orthorhombic Hf2CrN (No. 71), on the lattice of Hf2TiN by PBEsol+SOC → total magnetic moment per atom 0.5 μB/atom
triclinic KCuFeBr5 (No. 1) by r2SCAN+U+rVV10 → total magnetic moment per atom 0.0 μB/atom
wolframite-type NiMoO4 (No. 13) by PBEsol+U (remark: not the ground state) → total magnetic moment per atom 0.3 μB/atom
tetragonal Hf3ZrMn2 (No. 123) by r²SCAN → total magnetic moment per atom 0.0 μB/atom
CoSnGe (P21) by r²SCAN → total magnetic moment per atom 0.0 μB/atom
tetragonal VAg (No. 129), on the lattice of TiAg by vdW-DF → total magnetic moment per atom 0.5 μB/atom
monoclinic Co2Pt6Cu5Ni3 (No. 5) by HSE06 → total magnetic moment per atom 0.5 μB/atom
zircon-type YbVO4 by revPBE → total magnetic moment per atom 0.2 μB/atom
LiCd2GaS4 (I-42m) by r2SCAN+rVV10 → total magnetic moment per atom 0.0 μB/atom
monoclinic AuGe16F31 (No. 6) by r2SCAN+rVV10 → total magnetic moment per atom 0.0 μB/atom
tetragonal FePd5Sb (No. 123) by AM05 → total magnetic moment per atom 0.0 μB/atom
cubic Sr3YFe4Sn12 (No. 223) by r²SCAN → total magnetic moment per atom 0.0 μB/atom